Formula; Space group; Case; Method; Remark; Result
TaFeRu2; Fm-3m; -; r2SCAN meta-GGA; -; "shortest Fe–Ru bond length 2.66 Å; shortest Ta–Ru bond length 2.66 Å"
Sc2TiNbGe2; No. 115; -; PET-OMat-S (machine-learned potential); -; min. optical phonon freq. at Γ (imag. as negative) 114.3 1/cm
Ti2Ta3; C2/m; -; SevenNet-0 (machine-learned potential); without LO-TO splitting; maximum zone-center phonon frequency (no LO-TO splitting) 160 1/cm
non-crystalline Se-Sb-S (17 at.% Sb and 10 at.% S, balance Se); -; -; r2SCAN+rVV10; a learned potential made the glass; mass density (ρ) 4.47 g/cm^3
γ-Cu3Sn; No. 225; -; r2SCAN meta-GGA; "has imaginary modes; without LO-TO splitting"; maximum zone-center phonon frequency (no LO-TO splitting) 186 1/cm
CuMn5S8; No. 216; -; HSE06 hybrid DFT; -; calculated Eg (one spin channel) 1.90 eV
PtC10N2H8Br2Cl2; No. 2; -; r2SCAN+rVV10; -; "N 2p orbital occupancy per atom 3.4; barycentre of the filled part of the N 2p band referenced to the valence band edge Ev -6.22 eV; H 1s orbital occupancy per atom 0.6; barycentre of the filled part of the H 1s band referenced to the valence band edge Ev -6.67 eV; Pt 5d orbital occupancy per atom 8.5; barycentre of the filled part of the Pt 5d band referenced to the valence band edge Ev -1.81 eV"
Gd2Co2Hg; No. 65; -; r2SCAN meta-GGA; -; average volume per atom 21 Å³/atom
La2InGa; No. 225; -; PET-OMat-S (machine-learned potential); -; "G_VRH 18.73 GPa; modulus of elasticity (Hill average) 49.80 GPa; elastic stiffness c11 59.42 GPa; elastic stiffness c12 43.18 GPa; elastic stiffness c44 32.43 GPa; VRH Poisson's ratio 0.329"
SrLa2Co; R-3m; -; r2SCAN meta-GGA; -; "site-resolved magnetic moment (Sr) 0.08 μB; site-resolved magnetic moment (Co) 0.09 μB"
CaGa2Te4; No. 97; -; r2SCAN+rVV10 shifted to the HSE06 gap; -; "calculated absorption onset relative to the band gap 1.32 eV; direct absorption edge (α = 10 μm⁻¹) 2.40 eV; linear absorption coefficient (direct transitions, 589 nm) 1.3 per μm; η_max of an ideal 0.5 μm thick solar cell (direct transitions only) 6.4 %"
Mg3ZrRh3; Cmmm; -; r2SCAN meta-GGA; -; "intensity reflection coefficient at 450 nm 48 %; intensity reflection coefficient at 550 nm 51 %; intensity reflection coefficient at 633 nm 54 %; intensity reflection coefficient at 650 nm 55 %"
C16H14N2O; P-1; -; r2SCAN+rVV10; -; "C 2p orbital occupancy per atom 2.8; barycentre of the filled part of the C 2p band referenced to the valence band edge Ev -5.48 eV; H 1s orbital occupancy per atom 0.7; barycentre of the filled part of the H 1s band referenced to the valence band edge Ev -6.37 eV; O 2p orbital occupancy per atom 4.6; barycentre of the filled part of the O 2p band referenced to the valence band edge Ev -4.19 eV"
CaLa3Co; No. 221; -; r2SCAN meta-GGA; -; "shortest La–Co bond length 2.79 Å; shortest Ca–La bond length 3.95 Å"
Ba2Sr2CaTi5O15; No. 6; -; r2SCAN meta-GGA; -; "electric field gradient Vzz at Ca 0.45 ×10²¹ V/m²; EFG asymmetry parameter η at the Ca site 0.69; Ca quadrupolar coupling magnitude 0.442 MHz; Ca NQR frequency ν_NQR (highest line) 0.090 MHz"
Ba4RhI2Cl; P2/m; -; r2SCAN+rVV10; -; "imaginary dielectric function ε2 (interband only) at 3 eV 4.6; imaginary dielectric function ε2 (interband only) at 5 eV 2.6"
Ti0.75Zr2.25Si; P42/n; random alloy; r2SCAN meta-GGA; -; "mixing enthalpy 34.8 meV per atom; ΔH_mix/[x(1 − x)] 0.247 eV per shared site; net spin magnetic moment per atom 0.00 μB/atom; calculated density 5.68 g/cm^3; volume expansion relative to Vegard's rule 0.7 %"
Ge4Te3Se; No. 160; substitutional Ni on the Ge site, 9b site (0.16, 0.84, 0.33), under growth conditions most favorable to the defect; r2SCAN+rVV10 with HSE06 band edges; -; formation energy with the Fermi level at midgap 0.33 eV
TiWCr2; No. 225; -; r2SCAN meta-GGA; -; "intensity reflection coefficient at 450 nm 58 %; intensity reflection coefficient at 550 nm 57 %; intensity reflection coefficient at 633 nm 54 %; intensity reflection coefficient at 650 nm 53 %"
Pr9Sb5O5; No. 85; -; r2SCAN+rVV10; -; N(EF) 0.25 per eV per atom
PdB2S4O16; P-1; -; r2SCAN+rVV10; -; "elastic constant C45 -3.4 GPa; elastic constant C46 13.4 GPa; elastic constant C56 -3.1 GPa"
BaFeF4; No. 36; -; PBEsol+U; -; "longitudinal e_max 0.43 C m⁻²; longitudinal d_max 10.2 pC/N; maximum shear piezoelectric response d_shear 25.8 pC/N; absolute value of the hydrostatic piezoelectric charge coefficient 5.6 pC/N; longitudinal piezoelectric g constant maximised over direction 103 mV m/N; largest squared thickness coupling factor 2.9 %"
CaHgCl2; No. 166; under +3.38% shear between [0001] and [11-20]; GGA-PBEsol; -; "min. optical phonon freq. at Γ (imag. as negative) 11.24 1/cm; relative permittivity εr (electronic contribution, averaged over directions) 3.321; static refractive index n(0) averaged over directions 1.823"
Ca3PtAl3; No. 12; -; r2SCAN meta-GGA; -; N(EF) 0.56 per eV per atom